Calculated properties

Ti₄Fe₃Co [No. 47] by r²SCAN + SOC -> orbital moments (spins along c, Co) 0.038 μB, orbital moments (spins along b, Co) 0.038 μB
AlGa₂NAs₂ [No. 44] by LDA (remark: without LO-TO splitting) -> highest zone-center phonon 497 cm-1
Pt5ZnAl2 [Cmmm] by r2SCAN -> magnetic moment 0.00 μB/atom
SrScIn₂ [No. 123] by r2SCAN -> unscreened plasma energy of free electrons 4.38 eV, least unscreened plasma energy over polarisations 3.21 eV, lowest plasmon 11.38 eV, plasmonic quality −ε1/ε2 at 633 nm 0.15, sunlight absorbed by an opaque piece 41 %, daylight through a 10 nm film 24 %
ordered InAs₀.₅P₀.₅ [No. 115], holes in the valence band by r²SCAN + SOC (remark: The undoped crystal's own electrons and holes change the coefficient by 10 μV/K or more up to 10¹⁸ per cm³ at 600 K and up to 10¹⁹ at 900 K, and the second set's often at heavier doping and lower temperature too. Those values hang on the gap, and on giving electrons and holes the same relaxation time. r2SCAN usually makes a gap too narrow. HSE06 gives these bands a gap of 0.81 eV) -> highest power factor over relaxation time (300 K) 9.8 ×10¹⁰ W/(m K² s), highest power factor over relaxation time (600 K) 34 ×10¹⁰ W/(m K² s), highest power factor over relaxation time (900 K) 66 ×10¹⁰ W/(m K² s)
Mn₂Ga₂Si [No. 164] by r2SCAN -> site moments (Mn) 2.45 μB, site moments (Ga) -0.08 μB, site moments (Si) -0.09 μB
K₂Cu₂GeS₄ [No. 13], negative charge carriers (e⁻) by HSE06 + SOC -> Seebeck coefficient at 900 K (doping 1e+18 per cm³) -569 μV/K, Seebeck coefficient at 900 K (doping 1e+19 per cm³) -373 μV/K, Seebeck coefficient at 900 K (doping 1e+20 per cm³) -199 μV/K, Seebeck coefficient at 900 K (doping 1e+21 per cm³) -90 μV/K
K₂PuAs₂O₆ [No. 12] by r2SCAN -> energy above hull 59 meV/atom, cohesive energy 4.65 eV/atom, density 4.48 g/cm³, formation energy with spin-orbit coupling -2.139 eV/atom
Cs2CaH4 [I4/mmm] by r2SCAN -> field gradient Vzz (Cs) -0.194 ×10²¹ V/m², field gradient's asymmetry (Cs) 0.00, quadrupole coupling size (Cs) 0.016 MHz, highest NQR line (Cs) 0.003 MHz, field gradient Vzz (Ca) -0.94 ×10²¹ V/m², field gradient's asymmetry (Ca) 0.00
Sr₂InSbS₅ [No. 36] by r²SCAN+rVV10 -> mean Bader basin volume (Sr) 18.9 Å³, mean Bader basin volume (In) 17.6 Å³, mean Bader basin volume (Sb) 20.2 Å³, mean Bader basin volume (S) 29.1 Å³
Hf₂Cr₃Al [No. 166] by r2SCAN -> bulk modulus 92 GPa
GdNi3 [R-3m] by r2SCAN -> elastic constant (C11) 221 GPa, elastic constant (C12) 111 GPa, elastic constant (C13) 88.4 GPa, elastic constant (C33) 235 GPa, elastic constant (C44) 56.9 GPa, elastic constant (C14) 9.3 GPa
La₄Au₂N [No. 139] by r2SCAN -> states at the Fermi level per eV per atom of its element (La 5d) 1.01, states at the Fermi level per eV per atom of its element (La 4f) 0.075, states at the Fermi level per eV per atom of its element (Au 5d) 0.086, states at the Fermi level per eV per atom of its element (N 2p) 0.044
Sr2Pd3AgGe4 [P-4m2] by r2SCAN -> colour CIELAB (L*) 85, colour CIELAB (a*) -3, colour CIELAB (b*) 15, colour CIELAB (C*) 15
Na2ThF6 [P321] by r2SCAN -> rms displacement at 298 K (Na, c) 0.226 Å, rms displacement at 298 K (Na, perpendicular to c) 0.116 Å, rms displacement at 298 K (Th, c) 0.066 Å, rms displacement at 298 K (Th, perpendicular to c) 0.093 Å, rms displacement at 298 K (F, c) 0.128 Å, rms displacement at 298 K (F, perpendicular to c) 0.127 Å
Rb₂GaWF₆ [No. 225] by r²SCAN+U -> magnetic moment 0.00 μB/atom
Ba₂AgZn₄In₃ [No. 115] by r2SCAN -> nearest neighbours (Ag–Zn) 2.73 Å, nearest neighbours (Zn–In) 2.73 Å, nearest neighbours (Ba–Zn) 3.62 Å
Sc2Pd3Ag4 [C2/m] by r2SCAN -> plasma frequency 4.31 eV, rms Fermi velocity 4.97 ×10⁵ m/s, resistivity times mean free path 14.1 ×10⁻¹⁶ Ω m², lowest plasma frequency 4.15 eV, highest plasma frequency 4.45 eV, resistivity times mean free path along best axis 13.6 ×10⁻¹⁶ Ω m²
K3P6N11 [P4132], Si on N's site, site 12d at 0.12 0.2 0.45 by r²SCAN with HSE06 band edges -> transition level above valence band (+2/+1) 0.27 eV, transition level below conduction band (+2/+1) 5.12 eV, transition level above valence band (+1/0) 1.07 eV, transition level below conduction band (+1/0) 4.32 eV, transition level above valence band (0/-1) 2.81 eV, transition level below conduction band (0/-1) 2.59 eV
MgRh₂Ga₂ [No. 127] by r2SCAN -> interband ε2 (3 eV) 6.6, interband ε2 (5 eV) 7.6
B₄₄C₅₆ glass (2.977 g/cc) by r²SCAN+rVV10 (remark: a learned potential made the glass; the glass is under strong stress; this method failed its lab check; its conductivities tend to be low) -> Allen-Feldman thermal conductivity at 300 K 2.06 W/(m K), thermal diffusivity at 300 K 0.815 mm²/s
Pd5Ag2S [I4mm] by vdW-DF-C09 -> volume 15.5 Å³/atom
Bi2(SeO3)3 [P21/c], Cl on O's site, site 4e at 0.06 0.05 0.43 by r²SCAN with HSE06 band edges -> unpaired electrons (charge +1) 0.00, unpaired electrons (charge 0) 1, unpaired electrons (charge -1) 0.00
CrCoB [Pnma] by r2SCAN -> resistivity times mean free path along worst axis 35.6 ×10⁻¹⁶ Ω m²
Mg2Pd2Pt3 [C2/m] by r2SCAN -> elastic constant (C44) 81.3 GPa, elastic constant (C55) 47.8 GPa, elastic constant (C66) 81.9 GPa, elastic constant (C15) -28.1 GPa, elastic constant (C25) 3.4 GPa, elastic constant (C35) 22.0 GPa
MnPt5Sb [P4/mmm] by r2SCAN -> field gradient Vzz (Mn) -0.28 ×10²¹ V/m², field gradient's asymmetry (Mn) 0.00, quadrupole coupling size (Mn) 2.26 MHz, highest NQR line (Mn) 0.679 MHz, field gradient Vzz (Sb) -3.55 ×10²¹ V/m², field gradient's asymmetry (Sb) 0.00
Zr6O [P-31c] by r2SCAN -> volume 20.4 Å³/atom
alpha-Pt₁₂Si₅ by r2SCAN -> shear modulus 46.0 GPa, Young's modulus 129 GPa, Poisson ratio 0.40, density 16.4 g/cm³, hydrostatic bulk modulus 219 GPa, universal anisotropy index 1.1 [measured: density 16.83 g/cm³ (α, high-temperature, Pt12Si5 type)]
Ti2Pd2Cu2InAl [P-4m2] by r2SCAN -> electrons per atom (filled shells, In 5s) 1.2, band centre from the Fermi level (filled shells, In 5s) -6.58 eV, electrons per atom (filled shells, In 5p) 2.7, band centre from the Fermi level (filled shells, In 5p) -3.14 eV, electrons per atom (filled shells, Al 3p) 2.7, band centre from the Fermi level (filled shells, Al 3p) -3.27 eV
Cu₂InGaS₄ [No. 121] by HSE06 + SOC -> undoped Seebeck coefficient with scattering by density of states (900 K) -782 μV/K
Sc8Fe3RuPd4 [I4/mmm], +1% uniaxial strain along [001] by MS0 -> calculated band gap 0.00 eV
rock-salt CaO [Fm-3m], +3.6% shear strain between [110] and [001] by PET-OMat-S+D3(BJ) (machine-learned potential) -> energy relative to the unstrained cell 3.985 meV/atom, shear stress 2.579 GPa